DFT-PBE run on YPd2Ge in Pnma finished: unit cell volume (16 atoms) = 297.0 Å³, volume per atom = 18.56 Å³
MACE-MPA-0 (machine-learned potential) run on CsRbNaYCl6 in F-43m finished: unit cell volume (40 atoms) = 1277 Å³
DFT-r2SCAN run on ScAuAg in P4/mmm finished: unit cell volume = 110.3 Å³, number of atoms in the cell = 6
r²SCAN+rVV10 run on ZnGaSiAs3 in Cm finished: unit-cell volume (12 atoms) = 260.4 Å³
DFT-r2SCAN run on CoCuGe2 in P21 finished: conventional cell volume (Z = 2) = 106.6 Å³, volume per atom = 13.33 Å³
DFT-PBE run on RbCuS in Cmcm finished: unit cell volume (12 atoms) = 422.9 Å³
DFT-r2SCAN run on La2Ti3O9 in P-3m1 finished: unit cell volume = 174.7 Å³, number of formula units Z = 1
MACE-MPA-0 (machine-learned potential) run on ScIn3O6 in P-3m1 finished: unit cell volume (Z = 1) = 136.8 Å³
DFT-r2SCAN run on orthorhombic antiperovskite Ca3SiO in Pnma finished: cell volume (20 atoms) = 415.2 Å³, volume per atom = 20.76 Å³
DFT-PBEsol run on Al4PAs3 in I-42m finished: cell volume = 356.3 Å³, number of formula units Z = 2, volume per atom = 22.27 Å³
WC run on Hg5S2Te3 in I-4m2 finished: unit cell volume = 595.5 Å³, number of formula units Z = 2, volume per atom = 29.77 Å³
PET-OMAD-S (machine-learned potential) run on Ga3Al3P4Sb2 in P3m1 finished: cell volume V (12 atoms) = 274.9 Å³, volume per atom = 22.91 Å³
DFT (LDA) run on CdZn3Se4 in P-4m2 finished: conventional cell volume = 182.9 Å³, number of formula units Z = 1
PET-OMat-S (machine-learned potential) run on SnSiGe2S8 in C2 finished: conventional cell volume = 616.8 Å³, number of formula units Z = 2
DFT (LDA) run on ordered Mg0.8Hg0.2O in Immm finished: cell volume V (20 atoms) = 203.4 Å³
DFT (LDA) run on Sr2AlNbO6 (strontium aluminum niobate) in P4/mmm finished: unit-cell volume (Z = 1) = 116.6 Å³